First-principles data

Within DFT-r2SCAN, MnCuAu2 (P4/mmm) is found to have a modulus of elasticity in shear of 31.1 GPa, a Young's modulus of 86.8 GPa, a Poisson's ratio of 0.40, a ρ of 13.7 g/cm3, a modulus of hydrostatic compression of 138 GPa and a universal anisotropy of 9.4.